First-principles data

rubidium lanthanum tungstate (RbLaW2O8) [No. 12], Ba_Rb; r2SCAN with HSE06 band edges (remark: further charges may be stable); photoluminescence linewidth at 300 K for recombination of a valence-band hole with the defect in charge state 0: 0.69 eV
magnesium orthogermanate (Mg2GeO4) [No. 74], Li_Mg, on the 4e position, fractional coordinates 0, 0.25, 0.64; r2SCAN with HSE06 band edges (remark: further charges may be stable); PL band width W(300 K) for electron capture by the 0 state: 0.76 eV
FeSi4P4 [No. 1], O_P, 1a site at (0.76, 0.64, 0.56); r2SCAN with HSE06 band edges; photoluminescence linewidth at 300 K for recombination of a valence-band hole with the defect in charge state 0: 0.26 eV
alumotantite (aluminum tantalate), F_O, on the 8d position, fractional coordinates 0.23, 0.19, 0.08; r2SCAN with HSE06 band edges (remark: further charges may be stable); photoluminescence linewidth at 300 K for recombination of a valence-band hole with the defect in charge state 0: 0.69 eV
Ge4SeS3 [No. 2], V_Se; r2SCAN+rVV10 with HSE06 band edges (remark: further charges may be stable); photoluminescence linewidth at 300 K for recombination of a valence-band hole with the defect in charge state -1: 0.42 eV
sulvanite Cu3VS4 [P-43m], interstitial S; r2SCAN with HSE06 band edges; photoluminescence linewidth at 300 K for recombination of a valence-band hole with the defect in charge state -1: 0.19 eV
SrSiN2 [No. 14], Sm_Sr; r2SCAN with HSE06 band edges; photoluminescence linewidth at 300 K for recombination of a valence-band hole with the defect in charge state 0: 0.57 eV
A-type lanthanum oxide, Cr_La; HSE06 hybrid DFT; photoluminescence linewidth at 300 K for recombination of a valence-band hole with the defect in charge state 0: 0.82 eV